{"formula": "LuPaAsTe2", "sg": "Cmcm, no. 63", "xc": "r2SCAN", "unit cell volume (20 atoms) [Å³]": 582.0, "volume per atom [Å³]": 29.10}
{"formula": "Sn2VSe4Te2", "sg": "P3m1", "xc": "r2SCAN+rVV10", "unit cell volume (9 atoms) [Å³]": 232.8, "volume per atom [Å³]": 25.87}
{"formula": "LaRu3As2", "sg": "P6/mmm", "xc": "r2SCAN", "volume of the conventional unit cell (Z = 1) [Å³]": 104.9}
{"formula": "TaMnNi6", "sg": "P4/mmm, no. 123", "xc": "r2SCAN", "unit cell volume [Å³]": 92.83, "number of atoms in the cell": 8, "volume per atom [Å³]": 11.60}